Calculated properties

According to r²SCAN, K4OsO5 in C2 has a largest atom-resolved magnetic moment of 0.74 μB and a saturation magnetic polarisation J<sub>s</sub> of 0.00 T. At the r²SCAN+rVV10 level, orthorhombic In<sub>2</sub>SbTe<sub>3</sub> in Immm, No. 71 shows a net magnetic moment μ of 0.0 μB/atom. According to r²SCAN, Ba2AgZn4Al3 in P-4m2 has an unscreened plasma frequency of 4.18 eV, an RMS Fermi velocity of 6.14 ×10⁵ m/s, a product of resistivity and mean free path of 18.4 ×10⁻¹⁶ Ω m², a minimum unscreened plasma frequency of 3.30 eV, an ω<sub>p</sub>,max of 4.55 eV and a ρ × λ (best axis) of 15.4 ×10⁻¹⁶ Ω m². According to r²SCAN, tetragonal V<sub>4</sub>MnFe<sub>3</sub> in P4/mmm, No. 123 has a local magnetic moment on Mn of 2.93 μB. At the GGA-PBEsol level, ErZrCo2 in Fm-3m (+1.5% biaxial strain in the (110) plane) shows a net magnetic moment μ of 0.9 μB/atom. According to PBE0, an aluminum–carbon defect pair (Al<sub>Ga</sub>–C<sub>O</sub>) in β-Ga<sub>2</sub>O<sub>3</sub> has a binding energy of the complex (Al<sub>Ga</sub><sup>×</sup> + C<sub>O</sub><sup>×</sup> -> (Al<sub>Ga</sub>-C<sub>O</sub>)<sup>×</sup>, positive if bound) of -0.51 eV, a binding energy of the complex (Al<sub>Ga</sub><sup>×</sup> + C<sub>O</sub>′ -> (Al<sub>Ga</sub>-C<sub>O</sub>)′, positive if bound) of -0.58 eV and a binding energy of the complex (Al<sub>Ga</sub><sup>×</sup> + C<sub>O</sub>′′ -> (Al<sub>Ga</sub>-C<sub>O</sub>)′′, positive if bound) of -0.54 eV. According to r²SCAN, tetragonal FeNi<sub>9</sub>Al<sub>2</sub> in P4/mmm, No. 123 has a shear modulus G of 106 GPa, an elastic modulus (E) of 272 GPa, a Poisson ratio of 0.28, a mass density of 8.08 g/cc, a hydrostatic bulk modulus of 205 GPa and a universal anisotropy of 1.1. At the r²SCAN+rVV10 level, tetragonal Sr<sub>2</sub>La<sub>4</sub>Sb<sub>3</sub>O<sub>2</sub> in I4/mmm, No. 139 shows an interband contribution to ε<sub>2</sub> at 3 eV of 12 and an interband contribution to ε<sub>2</sub> at 5 eV of 6.0.